Calculated properties

formula & space group & functional & interband ε2 (3 eV) & interband ε2 (5 eV) \\
\hline
BaRhZn & P-6m2 & r2SCAN & 15 & 2.1 \\